Simulation summary

When Bi₂Sc₄AsTe [#65] is calculated with HISS, the unit cell volume (16 atoms) is 396.7 Å³ and the volume per atom is 24.79 Å³.